We ran r2SCAN+rVV10 on LaSe(100)/BeAl$_{2}$O$_{4}$(100) (remark: this method failed a lab check: work of separation) and found that its work of separation W$_{sep}$ is 1.75 J/m2.
When orthorhombic gallium(III) selenide is calculated with HSE, the computed direct gap E$_{g}$^dir is 1.72 eV and the computed band gap with SOC is 1.60 eV. Measurements on Ga2Se3 (α, sphalerite, F-43m) find a smallest direct gap of 2.1 eV. Measurements on Ga2Se3 (β, Cc) find a band gap of 1.96 eV (300 K, indirect, electroabsorption).
When the Ni-Pd compound NiPd$_{2}$ in Pnma is calculated with r²SCAN, the enthalpy of formation is 0.0 eV per atom.
When Rb$_{2}$HgNp$_{3}$O$_{12}$ (rubidium mercury neptunium oxide) in C2/m is calculated with r²SCAN, the E$_{hull}$ is 32 meV/atom, the cohesive energy per atom is 5.17 eV per atom, the ρ$_{calc}$ is 6.56 g/cm³ and the ΔH$_{f}$ (incl. SOC) is -2.486 eV per atom.
We ran HSE on Ag$_{4}$Si (silver silicide) in I-42m and found that its lowest zone-center optical phonon frequency (negative if imaginary) is 45.82 cm^-1.
When Fr$_{2}$ScBr$_{5}$ (francium scandium bromide) in P4/mmm is calculated with r2SCAN+rVV10, the hole effective mass m$_{h}$* in the (001) plane is 1.1 m₀.
When HfPtPdCu in I-4m2 is calculated with optB88-vdW (remark: without LO-TO splitting), the ω$_{max}$(Γ) is 178 cm^-1.
We ran LDA on Mg$_{2}$Zn$_{3}$Te$_{5}$ (magnesium zinc telluride) in I-4m2 (+1.5% uniaxial strain along [110], other dimensions held) and found that its ΔE vs. the undeformed cell is 1.298 meV/atom and its uniaxial stress (tension positive) is 0.922 GPa.
We ran vdW-DF-C09 on a sodium-for-hafnium substitution (NaHf) in hafnium trisulfide in P2$_{1}$/m (1 in 8) (remark: doubtful: the moment doesn't fit the electron count, so bands are partly filled on this k-mesh) and found that its total spin magnetic moment of the cell is 0.778 Bohr magnetons and its largest local spin magnetic moment μ$_{spin}$ is 0.175 Bohr magnetons.
When the (001) surface plane of witherite (barium carbonate) in Pnma (Ba-terminated, with O beneath) is calculated with r²SCAN, the energy of occupied surface states above the valence band maximum is 0.23 eV and the azimuthally averaged tensile surface stress is 0.3 N/m.
We ran r²SCAN on SrLa2Si2 in P4/mbm and found that its absorption cross section per unit volume of a small sphere in water from 400 to 700 nm is 17 μm²/μm³ and its absorption cross section per unit volume of a small sphere in water from 700 to 1350 nm is 4.3 μm²/μm³.
When Ti$_{2}$BC in Cmcm is calculated with r²SCAN, the shear modulus is 175 GPa and the Young modulus is 416 GPa.